First-principles data

r2SCAN+rVV10 predicts that the lanthanum zinc nitride La$_{6}$ZnN$_{2}$ (I4/mmm, #139) has a volume of the unit cell of 470.7 Å³, a number of formula units Z of 2 and a volume per atom of 26.15 Å³. r2SCAN meta-GGA gives Ba8SrAg6 (R-3) a volume of the unit cell (hexagonal axes, 45 atoms) of 1847 Å³ and a volume per atom of 41.04 Å³. r2SCAN+rVV10 gives TaCuGe2 (P4/nmm) a volume of the unit cell (8 atoms) of 119.3 Å³ and a volume per atom of 14.91 Å³. DFT (PBEsol) gives Tc$_{3}$CO (P$\bar{3}$m1, #164) a volume of the unit cell (Z = 2) of 117.5 Å³.